{"compound": "Sc4CSe2S", "space_group": "I-4m2, tetragonal", "method": "DFT-LDA", "remark": "doubtful: the cell and its end members may not have kept one structure", "energy of mixing from Sc4CS3 and Sc4CSe3 in the I4/mmm structure [meV/atom]": 7.231}